Simulation summary

1. La2AuO2 (I4/mmm, No. 139): r2SCAN+rVV10 unit-cell volume (Z = 2) 208.6 Å³